crystal	space group	functional	Kurtz–Perry effective second-harmonic generation coefficient dKP [pm/V]	largest second-harmonic generation d coefficient for all-parallel polarisations [pm/V]	Miller's delta [pm/V]
weberite-type Dy3TaO7	C222_1, no. 20	r2SCAN	0.15	0.21	0.005
CuBe2GaSe4	I-42m	r2SCAN	6.63	9.06	0.031
MgNbVO6	P4_2nm, no. 102	r2SCAN	20.9	25.3	0.089
MgCdSe2	Cm	r2SCAN	10.7	15.0	0.148
LiC5H3O2N4·2H2O	P1, no. 1	r2SCAN	1.34	2.30	0.250
4H-carborundum	-	r2SCAN	5.79	8.91	0.033
orthorhombic monobasic potassium phosphate	-	r2SCAN	0.35	0.57	0.181
Zn2SnGeN4	I-4	r2SCAN	4.75	6.48	0.029